According to r²SCAN, Hf4PN3 (space group P63/mmc) has a plasma frequency of 2.85 eV, a rms Fermi velocity of 4.87 ×10⁵ m/s, a resistivity times mean free path of 31.6 ×10⁻¹⁶ Ω m², a lowest plasma frequency of 2.74 eV, a highest plasma frequency of 2.90 eV and a resistivity times mean free path along best axis of 30.4 ×10⁻¹⁶ Ω m².